At the PBE+D3(BJ) level, HfSe2TaTe2 [No. 6] shows a unit cell volume (Z = 1) of 146.7 Å³.

According to r2SCAN+D4, mitrofanovite Pt3Te4 [No. 166] has a cell volume V (hexagonal axes, 21 atoms) of 499.8 Å³ and a volume per atom of 23.80 Å³.

At the GGA-PBEsol level, Cu4GeTe5 [R-3m] shows a unit cell volume (hexagonal axes) of 618.2 Å³ and a number of formula units Z of 3.

At the PBEsol+U level, chalcopyrite zinc tin arsenide shows a cell volume (16 atoms) of 396.8 Å³.

According to r2SCAN+SOC, CdC4N2H4Cl2 [No. 12] has a volume of the conventional unit cell (26 atoms) of 342.9 Å³.

According to MACE-MPA-0 (machine-learned potential), CGe4Si4Sn [No. 8] has a unit cell volume of 406.5 Å³ and a number of formula units Z of 2.

At the WC level, RhSi2 [No. 225] shows a unit-cell volume of 181.4 Å³ and a number of atoms in the cell of 12.

According to GGA-PBEsol, CmPd3 [No. 221] has a unit cell volume of 68.31 Å³ and a number of atoms in the cell of 4.